| formula | functional | result |
|---|---|---|
| InP:Mg ([Mg] = 10^19.6 cm⁻³, growth temperature 1000 °C, anion share 0.7) | VASP (PBEsol with hybrid band edges) | log10 of the p-type carrier density in 1/cm³ 18.36; solid solubility as log10(atoms/cm³) 19.05; dopant supersaturation 0.109 eV |
| GaP, doped with 10^18 cm⁻³ Mg, grown at 1000 °C with anion share 0.85 and 10^−4 bar of hydrogen, annealed at 600 °C | VASP (PBEsol) | log10 of the p-type carrier density in 1/cm³ 17.91; solid solubility as log10(atoms/cm³) 19.14; dopant supersaturation -0.431 eV |
| WS₂:Nb ([Nb] = 10^20.5 cm⁻³, growth temperature 1100 °C, anion share 0.77) | Our DFT code (r2SCAN) | log10 of the p-type carrier density in 1/cm³ 20.50; dopant supersaturation -0.263 eV |
| GaSb with 33% AlSb, doped with 10^19.6 cm⁻³ Ge, grown at 700 °C with anion share 0.5 | VASP (PBEsol with hybrid band edges) | log10 of the p-type carrier density in 1/cm³ 19.46; solid solubility as log10(atoms/cm³) 20.26; dopant supersaturation -0.157 eV |
| GaSe:Cd ([Cd] = 10^16.6 cm⁻³, growth temperature 700 °C, anion share 0.9) | HSE06 defect energies in mass-action equilibrium | log10 of the p-type carrier density in 1/cm³ 15.55; log10 of the compensating charge density in cm⁻³ 13.77 |
| MoS₂:Nb ([Nb] = 10^20.55 cm⁻³, growth temperature 1100 °C, anion share 0.8) | Our DFT code (r2SCAN) | log10 of the p-type carrier density in 1/cm³ 20.55; acceptor ionisation energy 0.0980 eV; dopant supersaturation -0.246 eV |
| B-doped diamond (C) grown at 1300 °C with a dopant concentration of 10^19 cm⁻³ | VASP (PBEsol) | log10 of the p-type carrier density in 1/cm³ 17.73; acceptor ionisation energy 0.253 eV; dopant supersaturation -0.492 eV |
| 450 °C-grown Ge_(1−x)Si_x:Ga (x = 50%, Ga concentration 10^18.7 cm⁻³) | VASP (PBEsol) | log10 of the p-type carrier density in 1/cm³ 18.73; solid solubility as log10(atoms/cm³) 20.03; dopant supersaturation -0.264 eV |